Calculated properties

crystal & space group & case & method & remark & result \\
\hline
Ca$_3$Pt$_3$Tl$_2$Pb & Amm2, No. 38 & - & r2SCAN & - & real dielectric function ε$_1$(633 nm) -6.9; imaginary dielectric function ε$_2$(633 nm) 21 \\
Sc$_3$IrC$_4$ & C2/m, No. 12 & - & r²SCAN with spin–orbit coupling & The undoped crystal's own electrons and holes change the coefficient by 10 μV/K or more up to 10²¹ per cm³ at 300 K, up to 10²¹ at 600 K and up to 10²¹ at 900 K, and the second set's often at heavier doping and lower temperature too. Those values hang on the overlap, and on giving electrons and holes the same relaxation time. r2SCAN can close a real gap & thermopower of the undoped material at 300 K assuming DOS-proportional scattering 15 μV/K; thermopower of the undoped material at 600 K assuming DOS-proportional scattering 13 μV/K; thermopower of the undoped material at 900 K assuming DOS-proportional scattering 13 μV/K \\
α-tetrafluoromethane & - & at a pressure of 2 GPa & HSE06+D3 & - & largest F–ligand distance in the first coordination shell 1.324 Å; relative volume variation -15.47 % \\
K2GeBr2Cl2 & I4/mmm & - & r²SCAN+rVV10 & - & in-plane (ab) hole effective mass 0.12 m0 \\
Ca$_3$Zn$_3$Al & C2/m, No. 12 & - & r2SCAN & - & unscreened intraband plasma energy 3.57 eV; lowest unscreened intraband plasma energy over electric-field directions 2.76 eV; lowest plasmon energy 11.12 eV; negative of the ratio of the real to the imaginary part of the permittivity at 633 nm 0.91; total solar absorptance of an opaque surface 31 %; luminous transmittance of a 10 nm thick film 37 % \\
YBi$_2$ScO$_6$ & R3, No. 146 & - & r2SCAN & - & in-plane (ab) hole effective mass 5.6 m0; hole effective mass along the c axis 3.8 m0 \\
CaSc$_2$Mg & P4mm, No. 99 & - & r2SCAN & - & compression modulus 38 GPa \\
Bi$_3$InSe$_6$ & R3m, No. 160 & - & HSE06 with spin–orbit coupling & - & n$_i$ at 300 K 1.3e+16 cm^-3; n$_i$ at 600 K 6.8e+17 cm^-3; n$_i$ at 900 K 3.9e+18 cm^-3 \\
Y3Mg2Ni2 & Cmmm & - & r2SCAN & - & modulus of rigidity 30.3 GPa; Young's modulus 77.1 GPa; Poisson ratio (ν) 0.27; ρ$_{calc}$ 4.49 g/cm³; inverse volume compressibility 56.4 GPa; universal elastic anisotropy index 0.87 \\
RbNaIn2Si2 & P4mm & - & BEEF-vdW & - & mean density of states in a window of roughly ±0.2 eV centred on E$_F$ 0.195 states/eV per atom \\
AlGa$_3$N$_4$(010) [wurtzite (11-20)]/tetragonal barium titanate (110) interface & - & - & r²SCAN+rVV10 & - & W$_{sep}$ 1.55 J/m²; minimum distance across the interface d$_{min}$ 1.81 Å; interface dipole Δ 1.60 eV \\
Pb2MgNSb & P4/mmm & - & PET-OMat-S (machine-learned potential) & - & min. optical phonon freq. at Γ (imag. as negative) -146.4 1/cm \\
Cu2CdSiTeS3 & Cm & - & r2SCAN & - & ΔE$_f$ -0.50 eV per atom \\
Ca3MgBr2Cl6 & C2/m & - & r²SCAN+rVV10 & - & convex hull distance ΔE$_{hull}$ 37 meV per atom; cohesive energy (E$_{coh}$) 4.11 eV per atom; ρ$_{calc}$ 2.64 g/cm³ \\
RhCu & R-3m & - & r2SCAN & - & mean net atomic charge of Rh from Bader analysis -0.20 e; mean net atomic charge of Cu from Bader analysis 0.20 e \\
Ti3Sn & Pm-3m & Pt substituting for Sn, 25% Pt & PBEsol+DMFT & - & maximum long-time d-shell magnetic moment in the paramagnetic phase 0.296 Bohr magnetons; largest instantaneous d-shell moment m$_{inst}$ 1.691 Bohr magnetons \\